First-principles data

With SevenNet-0+D3(BJ) (machine-learned potential), we obtain for LiLaO$_2$ (R$\bar{3}$m) a cell volume V (hexagonal axes) of 165.7 Å³ and a number of atoms in the cell of 12.
Calculations on Na3(BF4)I2 (P21) with GGA-PBE yield a volume of the conventional unit cell of 445.6 Å³, a number of atoms in the cell of 20 and a volume per atom of 22.28 Å³.
With r2SCAN+D4, we obtain for Mg4Zn3CdIn4 (P-43m) a unit cell volume of 265.7 Å³ and a number of atoms in the cell of 12.
Calculations on Mg$_4$Pt$_2$PdAg (R$\bar{3}$m) with EAM (force field) yield a volume of the unit cell (hexagonal axes, Z = 3) of 435.3 Å³.
With MACE-MPA-0 (machine-learned potential), we obtain for OsPAs (Pmn2$_1$) a cell volume V (6 atoms) of 95.93 Å³ and a volume per atom of 15.99 Å³.
With PET-OMat-S (machine-learned potential), we obtain for monoclinic ZrO$_2$ a unit cell volume (Z = 4) of 144.5 Å³.
Calculations on AuAsO$_4$ (I$\bar{4}$) with vdW-DF3-opt2 yield a volume of the unit cell of 164.9 Å³ and a number of formula units Z of 2.
Calculations on LiAlO$_2$ (P3m1) with MACE-MPA-0 (machine-learned potential) yield a unit cell volume (4 atoms) of 41.35 Å³.
With GGA-PBEsol, we obtain for V$_2$Ag$_3$ (I4/mmm) a unit-cell volume of 151.4 Å³ and a number of atoms in the cell of 10.
Calculations on WIr$_2$Ga (P4/mmm) with MACE-MPA-0 (machine-learned potential) yield a conventional cell volume of 58.46 Å³, a number of atoms in the cell of 4 and a volume per atom of 14.62 Å³.
With GGA-PBEsol, we obtain for LuFeSi (I4/mmm) a conventional cell volume (12 atoms) of 194.9 Å³ and a volume per atom of 16.25 Å³.
Calculations on C$_4$H$_7$I$_2$NSe$_2$ (Cc) with GGA-PBEsol yield a cell volume (64 atoms) of 997.4 Å³ and a volume per atom of 15.58 Å³.
Calculations on Sc2GaAl3P6 (P31m) with PET-OMat-S+D3(BJ) (machine-learned potential) yield a cell volume V of 263.1 Å³ and a number of formula units Z of 1.
With GGA-PBEsol, we obtain for Tl$_2$TeCl$_4$Br$_2$ (I4/m) a volume of the conventional unit cell of 527.7 Å³ and a number of atoms in the cell of 18.
With rev-vdW-DF2, we obtain for InSnSeCl (Pmn21) a unit-cell volume (8 atoms) of 224.0 Å³.
With r²SCAN, we obtain for TiRh$_5$ (Cmmm) a cell volume V (12 atoms) of 166.7 Å³.
With GGA-PBEsol, we obtain for VSn$_2$ (Fddd) a volume of the conventional unit cell of 988.3 Å³ and a number of atoms in the cell of 48.
With GGA-PBEsol, we obtain for HgS (P6$_3$mc) a cell volume V (Z = 8) of 405.8 Å³.
With PET-OMat-S (machine-learned potential), we obtain for MnNbSi$_2$ (P2$_1$) a unit cell volume (8 atoms) of 113.6 Å³.
Calculations on L-Mg$_2$NF with GGA-PBEsol yield a conventional cell volume of 175.1 Å³ and a number of formula units Z of 4.
Calculations on RbKSbF5 (Cmcm) with HSEsol yield a unit cell volume of 574.7 Å³ and a number of atoms in the cell of 32.
Calculations on Ba5Pb3O8 (I4mm) with rev-vdW-DF2 yield a unit cell volume of 626.3 Å³ and a number of atoms in the cell of 32.
Calculations on Se (P3$_1$21) with PBE+D3(BJ) yield a volume of the conventional unit cell of 73.63 Å³ and a number of atoms in the cell of 3.
With r²SCAN, we obtain for YGa$_4$Al (Pmma) a unit cell volume of 222.0 Å³ and a number of formula units Z of 2.
Calculations on Tl2CrFCl3 (Immm) with vdW-DF2 yield a unit cell volume (Z = 2) of 368.5 Å³.
Calculations on GeSbAsSe5 (R3m) with r2SCAN+rVV10 yield a volume of the conventional unit cell (hexagonal axes, Z = 3) of 576.0 Å³.
Calculations on NaRa$_2$ReO$_6$ (Fm$\bar{3}$m) with HSE yield a cell volume (40 atoms) of 600.3 Å³ and a volume per atom of 15.01 Å³.
Calculations on YAg$_2$P$_2$ (I4/mmm) with SevenNet-l3i5 (machine-learned potential) yield a unit cell volume (Z = 2) of 190.4 Å³.
With r2SCAN+rVV10, we obtain for Sn$_4$SbTe$_5$ (I4/mmm) a cell volume V of 629.8 Å³, a number of formula units Z of 2 and a volume per atom of 31.49 Å³.
Calculations on Hg2Zn2SeTe3 (Pm) with PET-OMAD-S (machine-learned potential) yield a volume of the conventional unit cell of 474.6 Å³ and a number of atoms in the cell of 16.
Calculations on TiIrSn4 (P4/nbm) with GGA-PBEsol yield a cell volume (Z = 2) of 245.2 Å³.
Calculations on Cr$_2$SbFeO$_6$ (R3) with PBE+U yield a conventional cell volume (hexagonal axes) of 342.3 Å³ and a number of formula units Z of 3.